First-principles data

Crystal, Space group, Case, Theory, Remark, Cleaving energy [J m-2]
WS2, P63/mmc, "2D sheet, 1 layer", PBEsol, doubtful: it includes the strain energy of another functional's geometry, 0.04
Hf2SSe2Te, Pm, "2D sheet, 1 layer", PBE+D3(BJ), -, 0.40
2H-CdI2, -, "2D sheet, 3 layers", PBE+D3(BJ), -, 0.23
InGaSSe, P-3m1, "2D sheet, 1 layer", PBE+D3(BJ), -, 0.30
Mg3ICl5, P31m, "sheet, 2 layers", LDA, -, 0.08
NbS2, P63/mmc, "2D sheet, 5 layers", PBE+D3(BJ), -, 0.64
alpha-PbO, -, "2D sheet, 1 layer", rev-vdW-DF2, -, 0.28
InGaSeTe, R3m, "2D sheet, 2 layers", PBE+D3(BJ), -, 0.33
TeSeO6, C2, "sheet, 2 layers", MACE-MPA-0+D3(BJ) (machine-learned potential), -, 0.14
Zn2NCl, R3m, "2D sheet, 2 layers", PBE+D3(BJ), -, 0.38
H4CdZnO4, P2/m, "sheet, 2 layers", MACE-MPA-0+D3(BJ) (machine-learned potential), -, 0.42
Sb2S3, Pnma, "sheet, 1 layer", LDA, -, 0.48
LiOH, P4/nmm, "2D sheet, 4 layers", PBE+D3(BJ), -, 0.47
InGaSe2, R3m, "sheet, 2 layers", PET-OMat-S+D3(BJ) (machine-learned potential), -, 0.32
MoSSe, P3m1, "sheet, 5 layers", rVV10, -, 0.50
InS, R3m, "2D sheet, 1 layer", PBE+D3(BJ), -, 0.30
HfNbS4, P2/m, "2D sheet, 2 layers", PBE+D3(BJ), -, 0.53
MoSTe, Cm, "2D sheet, 2 layers", MACE-MPA-0+D3(BJ) (machine-learned potential), -, 0.53
WTeS, C2/m, "sheet, 1 layer", PET-MAD-S 1.6+D3(BJ) (machine-learned potential), -, 0.42
W2MoS3Se3, Cm, "2D sheet, 2 layers", MACE-MPA-0+D3(BJ) (machine-learned potential), -, 0.51
AgInCl4, C2/m, "sheet, 2 layers", PET-OMat-S+D3(BJ) (machine-learned potential), -, 0.21
PdTa2S4Se2, C2/m, "2D sheet, 2 layers", PBE+D3(BJ), -, 0.54
ε-InSe, P-6m2, "sheet, 1 layer", optB88-vdW, -, 0.31
MnZnPCl, R3m, "sheet, 1 layer", PBE+D3(BJ), not the ground state, 0.31